First-principles data

Compound & Symmetry & Functional & Volume [Å³/atom] \\
\hline
Mg$_{2}$GeSe$_{4}$ & #227 & DFT (PBEsol) & 23 \\